Simulation summary

DyNi2B2C (No. 139); r2SCAN meta-GGA; energy above hull: 0.0 meV/atom; states at Fermi level: 0.53 per eV per atom; unenhanced Sommerfeld coefficient: 7.44 mJ/(mol K²); density: 8.11 g/cm³